Within r2SCAN shifted to the HSE06 gap, the Cs-Rb-Au compound CsRb3Au4 in R-3m is found to have a calculated absorption onset energy minus bandgap of 1.28 eV, a direct absorption onset at α = 10 μm⁻¹ of 2.17 eV, an optical absorption coefficient for vertical transitions at a wavelength of 589 nm of 7.2 per μm and a η_max of an ideal 0.5 μm thick solar cell (direct transitions only) of 4.3 %.